Calculated properties

## Zn(N3)2 in P21/c
r2SCAN+rVV10 results
energy above hull: 405 meV/atom
cohesive energy: 4.00 eV/atom
density: 2.66 g/cm³